{"compound": "CoB", "space_group": "I41/amd", "method": "HISS", "volume of the conventional unit cell (Z = 8) [Å³]": 118.1}